Simulation summary

formula & symmetry & theory & remark & result \\
\hline
Ga4Se3S & R3m & PBEsol+D3 & - & volume of the conventional unit cell (hexagonal axes) 563.5 Å³; number of atoms in the cell 24 \\
Rh$_5$Mn & P-3m1 & optPBE-vdW & doubtful & volume of the conventional unit cell 82.98 Å³; number of formula units Z 1 \\
ScInAlGaO6 & R3 & MACE-MPA-0 (machine-learned potential) & - & volume of the conventional unit cell (hexagonal axes, 30 atoms) 328.1 Å³ \\
ordered In$_{0.75}$Ga$_{0.25}$P & R3m & DFT (r2SCAN) & - & volume of the conventional unit cell (hexagonal axes, 24 atoms) 585.2 Å³ \\
ScAgCuAl & F-43m & DFT (LDA) & - & volume of the conventional unit cell (16 atoms) 246.6 Å³; volume per atom 15.41 Å³ \\
Hg3Se2Br2 & P-4m2 & r²SCAN+rVV10 & - & volume of the conventional unit cell (Z = 1) 214.7 Å³ \\
AgAu3Sb & C2/c & DFT (r2SCAN) & - & volume of the conventional unit cell 380.2 Å³; number of atoms in the cell 20; volume per atom 19.01 Å³ \\
KTlAl2F8 & Cmmm & DFT-PBEsol & - & volume of the conventional unit cell (24 atoms) 322.4 Å³ \\
YTiB4 & Immm & DFT (r2SCAN) & - & volume of the conventional unit cell (12 atoms) 124.2 Å³ \\
CsRbZnFeH$_6$ & P3m1 & DFT-PBEsol & - & volume of the conventional unit cell 143.8 Å³; number of formula units Z 1 \\
ZrMo$_3$N$_4$ & C2/m & DFT-PBEsol & - & volume of the conventional unit cell (16 atoms) 167.1 Å³ \\
Cd$_5$Zr$_2$S$_4$Cl$_{10}$ & P2 & HSE06+D3 & - & volume of the conventional unit cell 1089 Å³; number of formula units Z 2 \\
Cs$_2$Mg$_2$CuAgSe$_4$ & C2/m & DFT (r2SCAN) & - & volume of the conventional unit cell (20 atoms) 594.4 Å³; volume per atom 29.72 Å³ \\
SrRuO5 & P-1 & DFT (r2SCAN) & - & volume of the conventional unit cell (14 atoms) 228.1 Å³; volume per atom 16.29 Å³ \\
Cs$_2$MnVF$_6$ & P4/mmm & r²SCAN+U & - & volume of the conventional unit cell 159.7 Å³; number of formula units Z 1; volume per atom 15.97 Å³ \\
Nb$_3$Pd$_8$In$_7$ & P4/mmm & DFT (r2SCAN) & - & volume of the conventional unit cell (Z = 1) 313.9 Å³ \\
Ti6TaMoCu4 & I4/mmm & EAM (force field) & doubtful: it relaxed to a cell whose proportions differ from the given one's by over 8% & volume of the conventional unit cell 374.3 Å³; number of formula units Z 2; volume per atom 15.59 Å³ \\
α-sodium iridate & - & BLYP & - & volume of the conventional unit cell (Z = 4) 289.9 Å³; volume per atom 12.08 Å³ \\
PtNiGe$_2$ & P2$_1$/m & DFT-PBEsol & - & volume of the conventional unit cell (8 atoms) 117.5 Å³; volume per atom 14.69 Å³ \\
Co4GeSi3 & R3 & SevenNet-0 (machine-learned potential) & - & volume of the conventional unit cell (hexagonal axes) 270.0 Å³; number of atoms in the cell 24 \\
ordered Y$_3$Sc$_{0.5}$Al$_{0.5}$N$_4$ & C2/m & PET-OMat-S (machine-learned potential) & - & volume of the conventional unit cell 434.6 Å³; number of atoms in the cell 32 \\
Cs$_2$CaH$_4$ & I4/mmm & DFT (r2SCAN) & - & volume of the conventional unit cell 327.2 Å³; number of atoms in the cell 14; volume per atom 23.37 Å³ \\
Ru2Ni2SiGe3 & Pm & DFT-PBE & - & volume of the conventional unit cell (8 atoms) 113.4 Å³ \\
BaNi2Si & P63/mmc & DFT-PBEsol & - & volume of the conventional unit cell (Z = 2) 153.6 Å³; volume per atom 19.20 Å³ \\
TaAuAl & P-62m & MS1 & - & volume of the conventional unit cell (Z = 3) 149.3 Å³; volume per atom 16.58 Å³ \\
Co$_3$IrGe$_4$ & C2/m & hybrid DFT (HSE06) & - & volume of the conventional unit cell 218.5 Å³; number of atoms in the cell 16 \\
Lu$_2$Co$_3$Si$_5$ & C2/c & DFT-PBE & - & volume of the conventional unit cell (40 atoms) 575.2 Å³ \\
CuAu$_6$ & R-3m & DFT (r2SCAN) & - & volume of the conventional unit cell (hexagonal axes) 354.3 Å³; number of formula units Z 3 \\
MoSeTe & P-3m1 & PBE+D3(BJ) & - & volume of the conventional unit cell (Z = 2) 131.3 Å³ \\
Ti4As3 & I-43d & DFT (r2SCAN) & - & volume of the conventional unit cell 449.7 Å³; number of formula units Z 4 \\
La$_3$Te$_2$S & P-3m1 & hybrid DFT (HSE06) & - & volume of the conventional unit cell (Z = 1) 183.7 Å³ \\
W$_2$MoPt & R-3m & EAM (force field) & - & volume of the conventional unit cell (hexagonal axes, 12 atoms) 201.3 Å³ \\